First-principles data

According to r2SCAN, NbV2S (space group Cmcm) (remark: metallic, and in good metals electrons carry most of the heat) has a bulk/shear modulus ratio of 2.15, a longitudinal wave velocity of 7.09 km/s, a transverse speed of sound of 3.80 km/s, a mean acoustic wave velocity of 4.24 km/s, a characteristic Debye temperature Θ of 529 K and an amorphous limit of the lattice thermal conductivity of 1.4 W/m-K.

According to r2SCAN, monoclinic Tm<sub>5</sub>B<sub>2</sub>O<sub>6</sub>F<sub>9</sub> (space group C2/c) has a number of 5d electrons per thulium atom in filled states of 1.0, an occupied Tm 5d band center relative to the valence band maximum of -3.53 eV, a number of 2p electrons per boron atom in filled states of 1.0, an occupied B 2p band center relative to the valence band maximum of -4.28 eV, a number of 2p electrons per oxygen atom in filled states of 4.9 and an occupied O 2p band center relative to the valence band maximum of -2.33 eV.